La2SeF4 (P42/mnm, no. 136) | r²SCAN | mean Bader charge (La): 2.23 e | mean Bader charge (Se): -1.22 e | mean Bader charge (F): -0.81 e
Cr2NiRu (I4/mmm) | r²SCAN | mean Bader charge (Cr): 0.67 e | mean Bader charge (Ni): -0.49 e | mean Bader charge (Ru): -0.85 e
yttrium palladium germanide Y3Pd2Ge4 (C2/m, no. 12) | r²SCAN | mean Bader charge (Y): 1.68 e | mean Bader charge (Pd): -0.81 e | mean Bader charge (Ge): -0.85 e
silver magnesium selenide AgMg5Se6 (C2/m, no. 12) | r²SCAN | mean Bader charge (Ag): 0.47 e | mean Bader charge (Mg): 1.68 e | mean Bader charge (Se): -1.48 e
Na-Sr-Yb-Bi compound Na3Sr2YbBi3 (Amm2, no. 38) | r2SCAN+rVV10 | mean Bader charge (Na): 0.77 e | mean Bader charge (Sr): 1.36 e | mean Bader charge (Yb): 1.28 e | mean Bader charge (Bi): -2.10 e
Fe-Pd-Pt compound FePdPt2 (R3m, no. 160) | r²SCAN | mean Bader charge (Fe): 0.72 e | mean Bader charge (Pd): 0.02 e | mean Bader charge (Pt): -0.37 e
Tl2Cs3Br5Cl2 (I4/mmm, no. 139) | r2SCAN+rVV10 | mean Bader charge (Cs): 0.88 e | mean Bader charge (Tl): 0.91 e | mean Bader charge (Br): -0.59 e | mean Bader charge (Cl): -0.75 e
Sr-Zn compound Sr3Zn4 (Immm, no. 71) | r²SCAN | mean Bader charge (Sr): 1.27 e | mean Bader charge (Zn): -0.95 e
NaCl-type InSe | r²SCAN | mean Bader charge (In): 0.89 e | mean Bader charge (Se): -0.89 e
C12H7Cl3 (P-1, no. 2) | r2SCAN+rVV10 | mean Bader charge (C): 0.02 e | mean Bader charge (H): 0.06 e | mean Bader charge (Cl): -0.23 e
Ho4GaSbS9 (Aea2) | r²SCAN | mean Bader charge (Ho): 1.98 e | mean Bader charge (Ga): 1.34 e | mean Bader charge (Sb): 1.24 e | mean Bader charge (S): -1.17 e
Sc-Ni-Zn compound Sc3Ni2Zn9 (Immm, no. 71) | r²SCAN | mean Bader charge (Sc): 1.54 e | mean Bader charge (Ni): -0.59 e | mean Bader charge (Zn): -0.38 e
Rb2SrPuO4 (P2/m) | r2SCAN+U | mean Bader charge (Rb): 0.81 e | mean Bader charge (Sr): 1.56 e | mean Bader charge (Pu): 2.33 e | mean Bader charge (O): -1.38 e
MoZnTeO6 (P21212, no. 18) | r2SCAN+rVV10 | mean Bader charge (Zn): 1.42 e | mean Bader charge (Mo): 2.72 e | mean Bader charge (Te): 2.48 e | mean Bader charge (O): -1.10 e
lanthanum rhodium germanide La4RhGe3 (Pmm2, no. 25) | r²SCAN | mean Bader charge (La): 1.26 e | mean Bader charge (Rh): -1.31 e | mean Bader charge (Ge): -1.24 e
Y-Ir-Zn compound YIrZn (Pnma, no. 62) | r²SCAN | mean Bader charge (Y): 1.71 e | mean Bader charge (Ir): -1.80 e | mean Bader charge (Zn): 0.08 e